EuGdRuH6 (F-43m) by r2SCAN -> energy above the convex hull 30 meV atom⁻¹, E_coh 3.56 eV per atom, total density of states (TDOS) at E_F 0.32 per eV per atom, unrenormalised electronic heat capacity coefficient 6.66 mJ/(mol K²), density ρ 7.13 g/cm^3
Zr3Al5 (Pmmm) by r2SCAN -> energy above the convex hull 76 meV atom⁻¹, E_coh 4.89 eV per atom, total density of states (TDOS) at E_F 0.44 per eV per atom, unrenormalised electronic heat capacity coefficient 8.32 mJ/(mol K²), density ρ 4.63 g/cm^3
ZrRhAu2 (P4/nmm) by r2SCAN -> energy above the convex hull 2 meV atom⁻¹, E_coh 5.13 eV per atom, total density of states (TDOS) at E_F 0.54 per eV per atom, unrenormalised electronic heat capacity coefficient 5.08 mJ/(mol K²), density ρ 14.12 g/cm^3, spin-orbit-corrected formation energy per atom -0.649 eV per atom
In2TeS5 (P1) by r2SCAN+rVV10 -> heat capacity at constant volume (50 K) 67.2 J/(mol K), heat capacity at constant volume (100 K) 116.8 J/(mol K), heat capacity at constant volume (200 K) 166.4 J/(mol K), heat capacity at constant volume (298 K) 183.2 J/(mol K), heat capacity at constant volume (600 K) 195.2 J/(mol K), heat capacity at constant volume (1000 K) 197.6 J/(mol K)
CaCuO2 (Cmmm) by r2SCAN -> S_vib(50 K) 4.4 J/(mol K), S_vib(100 K) 19.6 J/(mol K), S_vib(200 K) 56.0 J/(mol K), S_vib(298 K) 86.4 J/(mol K), S_vib(600 K) 149.2 J/(mol K), S_vib(1000 K) 198.4 J/(mol K)
SrMgSbF (P4/nmm) by r2SCAN -> S_vib(50 K) 16.0 J/(mol K), S_vib(100 K) 48.4 J/(mol K), S_vib(200 K) 101.2 J/(mol K), S_vib(298 K) 137.6 J/(mol K), S_vib(600 K) 204.8 J/(mol K), S_vib(1000 K) 255.6 J/(mol K)
Ba2Au3Zn4Ge (P-4m2) by r2SCAN -> energy above the convex hull 47 meV atom⁻¹, E_coh 2.90 eV per atom, total density of states (TDOS) at E_F 0.42 per eV per atom, unrenormalised electronic heat capacity coefficient 9.9 mJ/(mol K²), density ρ 8.87 g/cm^3, spin-orbit-corrected formation energy per atom -0.500 eV per atom
Gd3MgAlS7 (P63) by r2SCAN -> heat capacity at constant volume (50 K) 66 J/(mol K), heat capacity at constant volume (100 K) 155 J/(mol K), heat capacity at constant volume (200 K) 241 J/(mol K), heat capacity at constant volume (298 K) 269 J/(mol K), heat capacity at constant volume (600 K) 292 J/(mol K), heat capacity at constant volume (1000 K) 296 J/(mol K)
Zr5Mo (C2/m) by r2SCAN -> energy above the convex hull 59 meV atom⁻¹, E_coh 5.65 eV per atom, total density of states (TDOS) at E_F 1.18 per eV per atom, unrenormalised electronic heat capacity coefficient 16.68 mJ/(mol K²), density ρ 7.00 g/cm^3
V8Ni (I4/mmm) by r2SCAN, quasi-harmonic to first order, at constant pressure, with the electrons' part, if any -> constant-pressure heat capacity C_p at 300 K computed with the r2SCAN functional 213.3 J/(mol K)
CaIn2As2 (R-3m) by r2SCAN+rVV10 -> S_vib(50 K) 26.0 J/(mol K), S_vib(100 K) 73.0 J/(mol K), S_vib(200 K) 144.5 J/(mol K), S_vib(298 K) 191.0 J/(mol K), S_vib(600 K) 276.5 J/(mol K), S_vib(1000 K) 339.5 J/(mol K)
HfMoN (P4/nmm) by r2SCAN, quasi-harmonic to first order, at constant pressure, with the electrons' part, if any -> constant-pressure heat capacity C_p at 300 K computed with the r2SCAN functional 63.6 J/(mol K)
RhPtPd2Ga2 (Pmc21), (110) surface, 3.6 Å film by PBEsol+DMFT -> electronic heat capacity coefficient 13.902 mJ/(mol K²)
CaPtSbO6 (P-31c) by r2SCAN -> S_vib(50 K) 12.6 J/(mol K), S_vib(100 K) 43.2 J/(mol K), S_vib(200 K) 111.6 J/(mol K), S_vib(298 K) 171.9 J/(mol K), S_vib(600 K) 306.0 J/(mol K), S_vib(1000 K) 414.9 J/(mol K)
Co2BeSi (Fm-3m), double counting: fixed, bands: r2scan, kelvin: 600 by r2SCAN+DMFT at 600 K with a fixed double counting -> magnetic-ion character at the poorer band edge in DMFT, set to 0 if gapless or if a wide band determines the gap 0.00 %, electronic heat capacity coefficient by DMFT 3.6 mJ/(mol K²)
NiCuAl2 (Fm-3m) by PBEsol+DMFT -> electronic heat capacity coefficient 2.072 mJ/(mol K²)
full-Heusler HfCo2Ga, -1% uniaxial strain along [111] by PBEsol+DMFT -> electronic heat capacity coefficient 24.964 mJ/(mol K²)
Mo3Co4Sn2 (P-3m1), +3.38% shear strain between [1-100] and [0001] by PBEsol+DMFT -> electronic heat capacity coefficient 99.81 mJ/(mol K²)
disodium diselenide (Na2Se2) (P63/mmc) by r2SCAN+rVV10 -> heat capacity at constant volume (50 K) 40.0 J/(mol K), heat capacity at constant volume (100 K) 72.8 J/(mol K), heat capacity at constant volume (200 K) 91.2 J/(mol K), heat capacity at constant volume (298 K) 95.6 J/(mol K), heat capacity at constant volume (600 K) 98.8 J/(mol K), heat capacity at constant volume (1000 K) 99.6 J/(mol K)
Ca3HgF8 (Pm-3m) by r2SCAN -> direction-averaged CLTE at 300 K 16.59 10⁻⁶/K, overall Grueneisen parameter (T = 300 K) 1.765, constant-pressure heat capacity (Cp) at 300 K 271.4 J/(mol K), entropy at 298.15 K 296.6 J/(mol K)
Nb2W3Mo6 (C2/m) by r2SCAN -> energy above the convex hull 42 meV atom⁻¹, E_coh 6.45 eV per atom, total density of states (TDOS) at E_F 0.48 per eV per atom, unrenormalised electronic heat capacity coefficient 12.3 mJ/(mol K²), density ρ 12.33 g/cm^3, spin-orbit-corrected formation energy per atom -0.033 eV per atom
amorphous Fe82B13Nb5 by r2SCAN (remark: a learned potential made the glass; some cells are partly ordered) -> vibrational entropy at 300 K 3.25 k_B per atom, zero-point vibrational energy 43.8 meV atom⁻¹
MgSrRh4 (F-43m) by PBEsol+DMFT -> electronic heat capacity coefficient 22.908 mJ/(mol K²)
a-AlGeOx (Al:Ge = 73:27) by r2SCAN+rVV10 (remark: a learned potential made the glass) -> vibrational entropy at 300 K 1.73 k_B per atom, zero-point vibrational energy 87.6 meV atom⁻¹